DFT results

## LiRhAl2 (Fm-3m, #225)
r²SCAN+rVV10 results
total magnetic moment: 0.00 μB/formula unit

## Co2NiRu5 (I4/mmm, #139)
PBEsol results
remark: another spin order may be lower
magnetic moment: 1.20 μB/formula unit